Within HISS, LiNi2Ge [Immm] is found to have a near-Fermi-level density of states (DOS, window half-width ≈ 0.4 eV) of 0.396 states/eV per atom.
Within GAM, AlB2-type ZrB2 [P6/mmm] is found to have a near-Fermi-level density of states (DOS, window half-width ≈ 0.4 eV) of 0.098 states/eV per atom, an orientationally averaged unscreened plasma frequency of 4.495 eV, an in-plane Drude plasma frequency of 4.635 eV, a Drude plasma energy ħω_p along the c axis of 4.199 eV, a ρ0λ averaged over transport directions of 22.89 10⁻¹⁶ Ω m² and a basal-plane ρλ of 21.13 10⁻¹⁶ Ω m².
trigonal Al2In4N3As3 [P3m1] was studied in DFT-r2SCAN, where its near-Fermi-level density of states (DOS, window half-width ≈ 0.4 eV) equals 0.101 states/eV per atom.
Within optPBE-vdW, monoclinic In3AlTe8 [Cm] is found to have a near-Fermi-level density of states (DOS, window half-width ≈ 0.4 eV) of 0.248 states/eV per atom.
Within vdW-DF-cx, Nb6CN5 [P-6m2] is found to have a near-Fermi-level density of states (DOS, window half-width ≈ 0.4 eV) of 0.298 states/eV per atom.
Within DFT-r2SCAN, neutral antisite Mo on the Ti sublattice (Mo_Ti) (site 2 of 2) in tetragonal Al5MoTi2 [P4/mmm] (32 atoms per supercell) is found to have a near-Fermi-level density of states (DOS, window half-width ≈ 0.4 eV) of 0.569 states/eV per atom.
Within DFT-PBEsol, orthorhombic NiCo6Ti5 [Immm] (+1.5% shear deformation between [010] and [100]) is found to have a near-Fermi-level density of states (DOS, window half-width ≈ 0.4 eV) of 0.808 states/eV per atom, an E_strain of 0.612 meV per atom and a shear stress of 1.077 GPa.
Within DFT-PBEsol, a neutral vacant Al site (Va_Al) (next to 2 N) in triclinic Al2Ga6N5As3 [P1] (32 atoms per supercell) (remark: doubtful: it relaxed to a cell whose proportions differ from the given one's by over 8%) is found to have a near-Fermi-level density of states (DOS, window half-width ≈ 0.4 eV) of 0.174 states/eV per atom.